Simulation summary

We ran DFT (PBEsol) on Al2TaC3 (P-3m1) and found that its volume of the conventional unit cell is 61.04 Å³, its number of formula units Z is 1 and its volume per atom is 10.17 Å³. We ran AM05 on LaLuO3 (P3m1) and found that its volume of the conventional unit cell (Z = 1) is 72.13 Å³ and its volume per atom is 14.43 Å³. We ran DFT (PBEsol) on YScO3 (R-3) and found that its volume of the conventional unit cell (hexagonal axes, 30 atoms) is 384.6 Å³ and its volume per atom is 12.82 Å³. We ran DFT (PBEsol) on Rh4CuNiAl6 (C2/m) and found that its volume of the conventional unit cell (Z = 2) is 310.4 Å³. We ran SevenNet-l3i5 (machine-learned potential) on Mg2Y3Al (P-3m1) and found that its volume of the conventional unit cell (Z = 1) is 155.4 Å³. When CaHf2W2S6 (P4/mmm) is calculated with PET-OMAD-S (machine-learned potential), the volume of the conventional unit cell (Z = 1) is 207.8 Å³. When Y3Pd2In3 (P-62m) is calculated with DFT (PBEsol), the volume of the conventional unit cell (Z = 1) is 181.0 Å³ and the volume per atom is 22.62 Å³. When rutile TaO2 (P42/mnm) is calculated with rev-vdW-DF2, the volume of the conventional unit cell is 70.17 Å³ and the number of atoms in the cell is 6.